First-principles data

Y2Ni2Cu3 (C2/m) by DFT-r2SCAN => elastic modulus c11 162 GPa, elastic modulus c12 76.8 GPa, elastic modulus c13 61.8 GPa, elastic modulus c22 155 GPa, elastic modulus c23 102 GPa, elastic modulus c33 153 GPa